Calculated properties

* TbScNb2O8 (C2): PBEsol minimum principal piezoelectric strain coefficient for a field along the polar axis -2.3 pC/N, maximum thickness-shear mode (TSM) coupling k² 4.7 %, largest transverse piezoelectric stress coefficient e31,f of a film clamped in plane 1.15 C m⁻², highest thin-film figure of merit for energy harvesting (e31,f²/ε) 6.1 GPa
* EuCsI2Br (P4/mbm): r²SCAN+rVV10 (remark: the magnetic order is undecided) magnetization M 1.4 μB/atom
* V2YSr3O8 (Cm): r²SCAN (remark: the magnetic order is undecided) magnetization M 0.0 μB/atom
* AuTa (P4/mmm): PBEsol bulk modulus B 220 GPa